Calculated properties

Hf3AuC (Cmcm)
functional: r²SCAN
optical dielectric constant (real part, 633 nm): -1.5
imaginary part of the dielectric function at 633 nm: 18

NiIr₃ (Imm2)
functional: r²SCAN
optical dielectric constant (real part, 633 nm): -11
imaginary part of the dielectric function at 633 nm: 38

ZrCo₂SiB (I4mm)
functional: r²SCAN
optical dielectric constant (real part, 633 nm): -1.9
imaginary part of the dielectric function at 633 nm: 17

ScMgRu4Ga2 (P4/mmm)
functional: r²SCAN
optical dielectric constant (real part, 633 nm): -2.4
imaginary part of the dielectric function at 633 nm: 7.3

Y₄Rh₇Bi₆ (Im3̄m)
functional: r²SCAN
optical dielectric constant (real part, 633 nm): 1.4
imaginary part of the dielectric function at 633 nm: 18

Pd₂Pt₆In (P4₂/mnm)
functional: r²SCAN
optical dielectric constant (real part, 633 nm): -16
imaginary part of the dielectric function at 633 nm: 20

LaPtAs (I4₁md)
functional: r²SCAN
optical dielectric constant (real part, 633 nm): 7.6
imaginary part of the dielectric function at 633 nm: 13

Zr₃BBi (Cmcm)
functional: r²SCAN
optical dielectric constant (real part, 633 nm): 5.7
imaginary part of the dielectric function at 633 nm: 19

ordered SrIn₀.₅Al₁.₅ (Cm)
functional: r²SCAN
optical dielectric constant (real part, 633 nm): 8.4
imaginary part of the dielectric function at 633 nm: 30

ScHf4Fe5 (P4/mmm)
functional: r²SCAN
optical dielectric constant (real part, 633 nm): 8.4
imaginary part of the dielectric function at 633 nm: 24

YRh₆P₄ (P6̄)
functional: r²SCAN
optical dielectric constant (real part, 633 nm): 12
imaginary part of the dielectric function at 633 nm: 20

Li4Sr2PbSn (Pmm2)
functional: r²SCAN
optical dielectric constant (real part, 633 nm): 9.7
imaginary part of the dielectric function at 633 nm: 31

BaMg₇Al₅ (Imm2)
functional: r²SCAN
optical dielectric constant (real part, 633 nm): -23
imaginary part of the dielectric function at 633 nm: 23

Pt₂RhGa (Fmmm)
functional: r²SCAN
optical dielectric constant (real part, 633 nm): 1.5
imaginary part of the dielectric function at 633 nm: 33

Y6AsTe5 (C2/m)
functional: r²SCAN+rVV10
optical dielectric constant (real part, 633 nm): -0.03
imaginary part of the dielectric function at 633 nm: 3.6

AgTi₂S₄ (Fd3̄m)
functional: r²SCAN
optical dielectric constant (real part, 633 nm): 9.2
imaginary part of the dielectric function at 633 nm: 7.1